When ordered GaP₀.₅Sb₀.₅ (P3m1, trigonal) is calculated with AM05, the conventional cell volume is 98.83 Å³ and the number of atoms in the cell is 4.